Calculated properties

crystal, space group, system, theory, remark, result
Bi2Mg2Eu, P-3m1, -, r2SCAN+rVV10, without LO-TO splitting, ω_max(Γ) 222 cm⁻¹
IrRh2Te6, C2/m, -, r2SCAN meta-GGA, -, "real part of the dielectric constant at a wavelength of 633 nm 14; optical dielectric constant (imaginary part, 633 nm) 24"
tetragonal TaMoN(001) on top of monoclinic Ni3Sn4(001), -, -, r2SCAN+rVV10, -, ideal work of separation (W_sep) 1.71 J m-2; shortest film–substrate distance 2.04 Å; ΔΦ (TaMoN relative to Ni3Sn4) -1.79 eV
Ba2FeO4, P21/c, "(011) surface, ending in O over BaO2", r2SCAN+U, -, occupied surface-state energy relative to the VBM 0.40 eV; isotropic surface stress f (tensile positive) 0.0 N/m